{"compound": "YbHg2P2", "space_group": "P-3m1", "method": "MACE-MPA-0 (machine-learned potential)", "stiffness matrix element C44 [GPa]": 23.77, "ν_VRH": 0.300, "longitudinal sound velocity vl (polycrystalline) [km/s]": 3.374, "polycrystalline shear wave velocity [km/s]": 1.804, "elastic Debye temperature θD [K]": 211.6}
{"compound": "Ca2 In1 O6 Sb1", "space_group": "#12", "method": "r2SCAN shifted to the HSE06 gap", "refractive index in the long-wavelength limit": 1.91, "electronic part of the relative permittivity (εel)": 3.64, "n(589 nm)": 1.94, "birefringence in the long-wavelength limit": 0.027, "birefringence at a wavelength of 589 nm": 0.027, "Vd": 35}
{"compound": "Pt9 Y2 Zn1", "space_group": "#123", "method": "r2SCAN", "mean net atomic charge of Y from Bader analysis [e]": 1.80, "mean net atomic charge of Pt from Bader analysis [e]": -0.49, "mean net atomic charge of Zn from Bader analysis [e]": 0.78}
{"compound": "Ni1 Si1 Te1", "space_group": "#29", "system": "mobile electrons", "method": "r2SCAN + SOC", "remark": "The undoped crystal's own electrons and holes change the coefficient by 10 μV/K or more up to 10²⁰ per cm³ at 300 K, up to 10²¹ at 600 K and up to 10²¹ at 900 K, and the second set's often at heavier doping and lower temperature too. Those values, of which some even have their sign reversed, hang on the overlap, and on giving electrons and holes the same relaxation time. r2SCAN can close a real gap. HSE06 gives these bands no gap", "thermoelectric power (TEP) at 900 K with doping of 1e+18 per cubic centimetre [μV K⁻¹]": 65, "thermoelectric power (TEP) at 900 K with doping of 1e+19 per cubic centimetre [μV K⁻¹]": 65, "thermoelectric power (TEP) at 900 K with doping of 1e+20 per cubic centimetre [μV K⁻¹]": 58, "thermoelectric power (TEP) at 900 K with doping of 1e+21 per cubic centimetre [μV K⁻¹]": -37}
{"compound": "Mg1 N1 Sc3", "space_group": "#6", "method": "r2SCAN", "formation energy [eV/atom]": -0.84}
{"compound": "Ge2 Hf3 Si1 W3", "space_group": "#189", "method": "r2SCAN", "softest optical mode frequency at q = 0 (negative if unstable) [cm-1]": 81.53}
{"compound": "TiPdIn", "space_group": "Cmcm", "method": "r2SCAN", "In 5p orbital occupancy per atom": 2.5, "centre of gravity of the occupied In 5p states with respect to the Fermi energy [eV]": -3.22}
{"compound": "ordered Y₃PtSe₁.₅S₀.₅", "space_group": "#12", "method": "r2SCAN", "worst-axis resistivity scaling figure of merit ρ0 × λ [×10⁻¹⁶ Ω m²]": 42.4}